Computed values

compound	space group	theory	heat capacity C_v at 50 K [J/(mol K)]	heat capacity C_v at 100 K [J/(mol K)]	heat capacity C_v at 200 K [J/(mol K)]	heat capacity C_v at 298 K [J/(mol K)]	heat capacity C_v at 600 K [J/(mol K)]	heat capacity C_v at 1000 K [J/(mol K)]
lutetium niobate (LuNbO4)	C2/m	r²SCAN	19.8	52.2	94.2	115.2	138.6	145.2
lithium tetrahydroberyllate (Li2BeH4)	P2₁/c	r²SCAN	7.7	27.3	61.6	84.7	128.1	152.6
Mg₂ZnO₃	P3̄m1	r²SCAN	7.8	35.4	89.4	115.8	139.8	145.8
ordered Ta₁.₈Nb₀.₂O₅	I4̄	r²SCAN	21.7	58.1	106.4	131.6	159.6	168.7
AgCu₂TaSe₄	P4̄2m	r²SCAN+rVV10	72.0	136.0	178.4	189.6	196.8	198.4
Zr₃Pd₄Bi₄	I4̄2m	r²SCAN	109	204	253	264	272	274
Sr₄MgFe₂O₆S₂	P4̄m2	r²SCAN	58	164	274	320	358	369
TbCl2F	C2/c	r²SCAN	26.8	59.6	84.4	92.0	97.6	98.8
iron metagermanate clinopyroxene (FeGeO3)	-	r²SCAN+U	12.0	38.0	74.0	93.0	114.5	120.5
Ag3Mg2PtO6	C2/m	r²SCAN	49	102	186	233	280	292
ordered Ba₀.₇₅Sr₀.₂₅S	Cmmm	r²SCAN+rVV10	18.6	35.6	45.4	47.8	49.4	49.6
olivine lithium manganese arsenate (LiMnAsO4)	-	r²SCAN+U	19.6	58.1	106.4	131.6	160.3	168.7
Ga₂SiTe	I4̄2d	r²SCAN+rVV10	32.0	60.0	83.6	91.6	97.6	98.8
lithium copper pyrophosphate (Li2CuP2O7)	C2/c	r²SCAN	29	71	145	192	258	282
YSc₂N₃	P3̄m1	r²SCAN	8.4	39.6	92.4	117.6	140.4	146.4
NiTi₃S₆	R3̄	r²SCAN	36	112	195	222	242	247
pentlandite-type Co₈RuS₈	-	r²SCAN	41	153	303	360	406	418
YbCoGa₅	P4/mmm	r²SCAN	56.0	119.0	156.8	165.9	172.2	173.6
Nb₂B₃	Cmcm	r²SCAN	5.0	25.5	61.0	84.5	111.5	119.5
ZnPt₃O₆	Cmmm	r²SCAN	30	75	140	182	228	241
InPO4	Pnma	r²SCAN	16.2	42.0	77.4	99.0	129.6	141.6
Pr₂Ti₂O₅S₂	I4/mmm	r²SCAN	35	102	188	226	260	268
C₁₄H₁₂CdN₈S₂	P1̄	r²SCAN+rVV10	107	200	311	400	607	744
Li₂CeN₂	P3̄m1	r²SCAN	11.0	36.0	78.0	98.5	117.0	122.0